formula	symmetry	functional	conventional cell volume (Z = 2) [Å³]
NaNbO2	P63/mmc	r2SCAN+rVV10	86.32